First-principles data

## InAlN2 (Cm), Zr on Al's site
the study of a defect (r2SCAN+rVV10, against HSE06's band edges) results
defect formation energy E_f (E_F at midgap, most favorable chemical potentials): -0.68 eV

## Cd2OSe (I-42d), Li_i
the study of a defect (r2SCAN, against HSE06's band edges) results
defect formation energy E_f (E_F at midgap, most favorable chemical potentials): -0.55 eV
interstitial formation energy at mid-gap (elemental reference): -2.27 eV